Y3LiAl3Ge2 in P-62m, no. 189
functional: r2SCAN+SOC
unit cell volume: 180.0 Å³
number of formula units Z: 1
volume per atom: 20.00 Å³

Ba2HfTiSe6 in P3m1
functional: HSEsol
unit cell volume: 263.6 Å³
number of formula units Z: 1
volume per atom: 26.36 Å³

Zr3Sc in Pm-3m, no. 221
functional: revPBE
unit cell volume (4 atoms): 95.17 Å³

LaTaO4 in P2/c
functional: r2SCAN+rVV10
unit cell volume (12 atoms): 164.0 Å³

FeCo4Ge in Cmme, no. 67
functional: r2SCAN meta-GGA
unit cell volume: 275.3 Å³
number of formula units Z: 4
volume per atom: 11.47 Å³

Ti3Ta2Nb7 in Immm, no. 71
functional: r2SCAN meta-GGA
unit cell volume (Z = 2): 426.5 Å³

Cs2PbSnBr6 in P4/mmm, no. 123
functional: MACE-MPA-0 (machine-learned potential)
unit cell volume (10 atoms): 422.5 Å³

Ca2LaScSe4 in P2/m, no. 10
functional: r2SCAN+rVV10
unit cell volume (8 atoms): 199.0 Å³
volume per atom: 24.87 Å³